Calculations on Mo3Zn (Pm-3n) with PBEsol+DMFT yield a Sommerfeld coefficient of 7.764 mJ/(mol K²).
With PBEsol+DMFT, we obtain for Ti (Im-3m) a Sommerfeld coefficient of 7.035 mJ/(mol K²). When Ti (P63/mmc) is measured, the Sommerfeld coefficient is 3.47 mJ/(mol K²) (low-temperature calorimetry).
Calculations on Fe4C2AsSe (P-6m2) with PBEsol+DMFT yield a Sommerfeld coefficient of 46.408 mJ/(mol K²).
With r2SCAN, we obtain for V2RuRh9 (P4/mmm) a formation energy relative to the convex hull of 39 meV atom⁻¹, a cohesive energy per atom of 5.63 eV/atom, an electronic density of states at the Fermi level N(E_F) of 0.78 per eV per atom, a Sommerfeld parameter γ from the bare DOS at E_F of 22.2 mJ/(mol K²) and a density of 11.54 g/cm3.
Calculations on Y2Ta3Si4 (P21/c) with r2SCAN yield a formation energy relative to the convex hull of 0.0 meV atom⁻¹, a cohesive energy per atom of 6.45 eV/atom, an electronic density of states at the Fermi level N(E_F) of 0.42 per eV per atom, a Sommerfeld parameter γ from the bare DOS at E_F of 8.82 mJ/(mol K²), a density of 8.65 g/cm3 and a formation enthalpy with spin-orbit coupling of -0.807 eV/atom.
Calculations on BaZn (Pm-3m) with r2SCAN yield a gravimetric heat capacity (T = 300 K) of 0.255 J g⁻¹ K⁻¹ and a molar electronic heat capacity C_e of 1.0 J/(mol K).
With r2SCAN, we obtain for ScNi5Al7 (Imm2) a formation energy relative to the convex hull of 60 meV atom⁻¹, a cohesive energy per atom of 4.64 eV/atom, an electronic density of states at the Fermi level N(E_F) of 0.35 per eV per atom, a Sommerfeld parameter γ from the bare DOS at E_F of 10.8 mJ/(mol K²) and a density of 5.04 g/cm3.
With r2SCAN, we obtain for Pu2CS (R-3m) a formation energy relative to the convex hull of 0.0 meV atom⁻¹, a cohesive energy per atom of 5.51 eV/atom, an electronic density of states at the Fermi level N(E_F) of 0.16 per eV per atom, a Sommerfeld parameter γ from the bare DOS at E_F of 1.48 mJ/(mol K²), a density of 11.46 g/cm3 and a formation enthalpy with spin-orbit coupling of -1.267 eV/atom.
Calculations on Ti4C3N (R-3m) with r2SCAN yield a phonon entropy S_ph(50 K) of 1.6 J/(mol K), a phonon entropy S_ph(100 K) of 12.8 J/(mol K), a phonon entropy S_ph(200 K) of 56.0 J/(mol K), a phonon entropy S_ph(298 K) of 103.2 J/(mol K), a phonon entropy S_ph(600 K) of 216.8 J/(mol K) and a phonon entropy S_ph(1000 K) of 312.8 J/(mol K).
Calculations on CrGa12Al6 (P-1) with r2SCAN yield a formation energy relative to the convex hull of 119 meV atom⁻¹, a cohesive energy per atom of 3.03 eV/atom, an electronic density of states at the Fermi level N(E_F) of 0.35 per eV per atom, a Sommerfeld parameter γ from the bare DOS at E_F of 15.8 mJ/(mol K²) and a density of 5.13 g/cm3.
Calculations on Mo2Al2C (P63/mmc) with PBEsol+DMFT yield a Sommerfeld coefficient of 5.085 mJ/(mol K²).
Calculations on Ca2Cu5Au12 (R-3m) with r2SCAN yield a formation energy relative to the convex hull of 44 meV atom⁻¹, a cohesive energy per atom of 3.67 eV/atom, an electronic density of states at the Fermi level N(E_F) of 0.30 per eV per atom, a Sommerfeld parameter γ from the bare DOS at E_F of 13.3 mJ/(mol K²), a density of 13.55 g/cm3 and a formation enthalpy with spin-orbit coupling of -0.274 eV/atom.